Crystal & Symmetry & Method & Density of states at the Fermi level [per eV per atom] \\
\hline
Ba₇PdAg₄ & Cm, no. 8 & r²SCAN & 0.70 \\
Hf₄Pd₂In₅ & P2/m, no. 10 & r²SCAN & 0.50 \\
Sr₂Pd₂Sb₃ & Cmcm, no. 63 & r²SCAN+rVV10 & 0.31 \\
Ba5P5Br3 & C2/m & r²SCAN+rVV10 & 0.13 \\
La₄SBr₅ & C2/m, no. 12 & r²SCAN+rVV10 & 0.25 \\
Pt₂PdGe & Fmmm, no. 69 & r²SCAN & 0.14 \\
V₃Cr₁₃ & Amm2, no. 38 & r²SCAN & 0.55 \\
FeNiRh₂Pt & P2₁/m, no. 11 & r²SCAN & 0.70 \\
Sr₂MnRh₄Ge₃ & P4̄m2, no. 115 & r²SCAN & 0.38 \\
Y₂Pt₆Ga & C2/m, no. 12 & r²SCAN & 0.47 \\
Sc₅Si₂As & I4/mcm, no. 140 & r²SCAN & 0.76 \\
La₁₁Rh₄In₉ & Cmmm, no. 65 & r²SCAN & 0.70 \\
Hf₇P₄ & C2/m, no. 12 & r²SCAN & 0.43 \\
Mg₂Ru₅SnSi₂ & P4/mbm, no. 127 & r²SCAN & 0.61 \\
Sc₄Ru₃Ag & R3̄m, no. 166 & r²SCAN & 0.41 \\
Ti₂MoNi & Fm3̄m, no. 225 & r²SCAN & 0.48 \\
LaSc₂MgPd₄ & R3̄m, no. 166 & r²SCAN & 0.66 \\
ordered HgSn₀.₅Ge₀.₅As₂ & I4̄, no. 82 & r²SCAN+rVV10 & 0.004 \\
Zr₄Ni₃As₈ & P4̄m2, no. 115 & r²SCAN & 0.28 \\